Calculations on double perovskite Ba2ScTaO6 [Fm-3m] (temperature: 300, carriers: electrons, doping: 19) with DFT-r2SCAN yield an electronic permittivity, as AMSET was given it of 4.6, a static permittivity, as AMSET was given it of 38.4, a polar phonon's effective energy of 70 meV and a longitudinal modulus, as AMSET was given it of 300 GPa. Calculations on LaGaH6 [R-3] (temperature: 300, bands: hse06, carriers: holes, doping: 19) with perturbation theory (r2SCAN) yield an electronic permittivity, as AMSET was given it of 6.7. Calculations on BaMg2Sb2 [P-3m1, trigonal] (temperature: 600, carriers: holes, doping: 19) with DFT-r2SCAN yield an electronic permittivity, as AMSET was given it of 8.8. With perturbation theory (r2SCAN), we obtain for beta-Si3N4 [P63/m, hexagonal] (temperature: 300, bands: hse06, carriers: electrons, doping: 19) an electronic permittivity, as AMSET was given it of 4.0. Calculations on Sr3BiN [Pm-3m, cubic] with perturbation theory (r2SCAN) yield an electronic permittivity, as AMSET was given it of 9.3. Calculations on Au3NbTe4 [P-43m, cubic] (temperature: 300, bands: hse06, carriers: electrons, doping: 19) with perturbation theory (r2SCAN) yield an electronic permittivity, as AMSET was given it of 9.7. Calculations on BiScBr6 [R3, rhombohedral] (temperature: 300, bands: hse06, carriers: holes, doping: 19) with perturbation theory (r2SCAN) yield an electronic permittivity, as AMSET was given it of 4.3.